DFT results

| formula | space group | functional | result |
|---|---|---|---|
| Al₂OsRu | P4/mmm | LAK | cell volume V (4 atoms) 54.52 Å³ |
| AlZrHf₂ | Pmm2 | PET-MAD-S 1.6 (machine-learned potential) | cell volume V (4 atoms) 83.96 Å³ |
| ordered Mg₀.₅Hg₀.₂₅Zn₀.₂₅Te₀.₇₅S₀.₂₅ | Cm | PBEsol | cell volume V 469.5 Å³; number of atoms in the cell 16; volume per atom 29.35 Å³ |
| tetragonal NiPr₂O₄ | I4/mmm | r²SCAN+U | cell volume V 184.4 Å³; number of atoms in the cell 14; volume per atom 13.17 Å³ |